Q: What does r²SCAN give for MgGeN2 (space group P-6)?
A: The volume of the conventional unit cell (12 atoms) is 169.0 Å³.

Task: estimate the r²SCAN result for tetragonal AlKSiS4 (space group P4/nbm, No. 125).
Answer: cell volume V (Z = 2) 364.0 Å³